{"formula": "RhMnYSi2", "sg": "I-4m2", "xc": "r2SCAN", "DOS(EF) [per eV per atom]": 0.34}
{"formula": "Zn2Pd8Se", "sg": "Immm", "xc": "r2SCAN", "DOS(EF) [per eV per atom]": 0.36}
{"formula": "CrCo2Si", "sg": "Fm-3m", "xc": "r2SCAN", "DOS(EF) [per eV per atom]": 0.51}
{"formula": "Rh3Tm2Ge5", "sg": "C2/c", "xc": "r2SCAN", "DOS(EF) [per eV per atom]": 0.41}
{"formula": "Zn7La4Ge6", "sg": "C2/m", "xc": "r2SCAN", "DOS(EF) [per eV per atom]": 0.35}
{"formula": "Zn3Ni2Ca", "sg": "P6/mmm", "xc": "r2SCAN", "DOS(EF) [per eV per atom]": 0.50}
{"formula": "SrCuSn3", "sg": "Cmcm", "xc": "r2SCAN", "DOS(EF) [per eV per atom]": 0.33}
{"formula": "In2Zn4Ca3", "sg": "C2/m", "xc": "r2SCAN", "DOS(EF) [per eV per atom]": 0.39}
{"formula": "Ba6P2SBr2", "sg": "C2/m", "xc": "r²SCAN+rVV10", "DOS(EF) [per eV per atom]": 0.43}
{"formula": "RuTaSi", "sg": "P-62m", "xc": "r2SCAN", "DOS(EF) [per eV per atom]": 0.72}
{"formula": "Ga7Au2Y3", "sg": "Cmmm", "xc": "r2SCAN", "DOS(EF) [per eV per atom]": 0.39}
{"formula": "Y2CuGe3", "sg": "Fmmm", "xc": "r2SCAN", "DOS(EF) [per eV per atom]": 0.26}
{"formula": "YRh4ZnIn2", "sg": "P4/mmm", "xc": "r2SCAN", "DOS(EF) [per eV per atom]": 0.17}
{"formula": "RuTl3O7", "sg": "Pbam", "xc": "r2SCAN", "DOS(EF) [per eV per atom]": 0.073}
{"formula": "Zn2Pd2CaSr", "sg": "P-3m1", "xc": "r2SCAN", "DOS(EF) [per eV per atom]": 0.37}
{"formula": "Ca3PdSn5", "sg": "P-62m", "xc": "r2SCAN", "DOS(EF) [per eV per atom]": 0.37}